First-principles data

[HSEsol] WV (Pm-3m, no. 221): volume of the conventional unit cell (2 atoms) = 27.96 Å³